| crystal | space group | functional | result |
|---|---|---|---|
| Cs$_{2}$SnTeSe$_{2}$ | No. 12 | r2SCAN+rVV10 | occupation n_5p per Cs atom 6.0; band center ε_5p − E$_{VBM}$ of occupied Cs states -7.88 eV; occupation n_5s per Sn atom 1.3; band center ε_5s − E$_{VBM}$ of occupied Sn states -7.56 eV; occupation n_5p per Sn atom 2.1; occupation n_5s per Te atom 1.8 |
| Bi3InTa4O16 | P1 | r²SCAN | occupation n_6s per Bi atom 1.8; band center ε_6s − E$_{VBM}$ of occupied Bi states -7.80 eV; occupation n_6p per Bi atom 1.2; band center ε_6p − E$_{VBM}$ of occupied Bi states -3.83 eV; occupation n_5s per In atom 0.5; band center ε_5s − E$_{VBM}$ of occupied In states -5.27 eV |
| Ag12SnTe7 | R-3 | r2SCAN+rVV10 | occupation n_4d per Ag atom 9.9; band center ε_4d − E$_{VBM}$ of occupied Ag states -4.75 eV; occupation n_5s per Sn atom 1.8; band center ε_5s − E$_{VBM}$ of occupied Sn states -6.29 eV; occupation n_5p per Sn atom 2.0; occupation n_5s per Te atom 1.8 |
| Mg$_{4}$Rh$_{2}$GaSi | No. 187 | r²SCAN | occupation n_3p per Si atom 3.4; occupied Si 3p band center relative to the Fermi level -3.23 eV |